Simulation summary

Within r2SCAN, GaAlN2 (R3m) (at 4 GPa) is found to have a relative volume change of -1.886 %.
wurtzite aluminium arsenide (at a pressure of 4 GPa) was studied in r2SCAN, where its relative volume change equals -4.633 %.
rhombohedral ordered Cd0.6Zn0.4Se0.6Te0.4 (R3m, no. 160) (at a pressure of 2 GPa) was studied in r2SCAN, where its relative volume change equals -2.805 %.
D019 Ni3Sn (at a pressure of 8 GPa) was studied in r2SCAN, where its relative volume change equals -3.838 %.